DFT results

compound & space group & system & method & result \\
\hline
Pt4GaSi3 & Pm & - & DFT-r2SCAN & density of states at the Fermi energy 0.20 per eV per atom \\
ScMg$_{2}$SnC & P4/mmm, #123 & - & DFT-r2SCAN & distance between the nearest magnesium and carbon atoms 2.21 Å; distance between the nearest scandium and carbon atoms 2.27 Å; distance between the nearest scandium and tin atoms 3.13 Å \\
Sr$_{2}$CdSbP & Cmc2$_{1}$, #36 & - & r2SCAN+rVV10 & number of electrons in occupied 4d states per Cd atom 10; VBM-referenced center of mass of the occupied Cd 4d partial DOS -8.95 eV; number of electrons in occupied 5s states per Sb atom 1.8; VBM-referenced center of mass of the occupied Sb 5s partial DOS -8.69 eV; number of electrons in occupied 5p states per Sb atom 4.8; VBM-referenced center of mass of the occupied Sb 5p partial DOS -1.64 eV \\
SrCuCo2F8 & Cmmm & (010) surface, 7.2 Å film & DFT-HSE06 & net spin moment 0.58 μB per atom \\
Sr$_{5}$Mo$_{2}$N$_{7}$ & P$\bar{1}$, #2 & - & DFT-r2SCAN & electron density-of-states effective mass 2.0 m_0; N$_{c}$ at 300 K 6.9e+19 per cm³; energy distance from the lowest conduction band to the next 0.12 eV; hole mass 8.7 m_0; DOS effective mass m*$_{DOS}$ (holes) 6.4 m_0; effective density of states in the valence band at 300 K 4.1e+20 per cm³ \\
BaCu$_{4}$S$_{3}$ & Pnma, #62 & - & r2SCAN shifted to the HSE06 gap & calculated onset energy in excess of the band gap E$_{g}$ 0.42 eV; direct optical absorption onset E$_{onset}$ at 10 μm⁻¹ 2.70 eV; α at 589 nm (direct transitions only) 1.0 per μm; ideal solar cell efficiency η (thickness L = 0.5 μm, direct absorption) 15.5 % \\
YbCd$_{4}$O(BO$_{3}$)$_{3}$ & Cm, #8 & - & DFT-r2SCAN & effective density of states in the valence band at 300 K 5.6e+20 per cm³; ΔE to next VB (same spin) 0.00 eV; energy separation between the spin-up and spin-down valence-band maxima 0.01 eV \\
V2PdAu & P4/mmm & on the lattice of V2PdCu & DFT-PBEsol & near-Fermi-level density of states (DOS, window half-width ≈ 0.2 eV) 0.889 states/eV per atom; average Fermi velocity 3.504 10⁵ m/s; Hill shear modulus 134.8 GPa; Young's modulus (Voigt–Reuss–Hill average) 356.7 GPa; elastic stiffness constant C$_{11}$ 438.4 GPa; elastic stiffness constant C$_{12}$ 354.0 GPa \\
defect chalcopyrite mercury thiogallate & - & - & DFT-PBEsol & E$_{f}$ -0.57 eV atom⁻¹ \\
Co3Ni4 & I4/mmm & (107) surface, ending in Co3Ni4 over Co3Ni4 & DFT-r2SCAN & surface energy per unit area 2.23 J/m² \\
Ba$_{2}$ScP$_{2}$ & Ibam, #72 & - & r2SCAN+rVV10 & bulk modulus 46 GPa \\
Sr2CuO3 & Immm & (001) surface & r2SCAN+U & E$_{vac}$ − E$_{VBM}$ 3.09 eV \\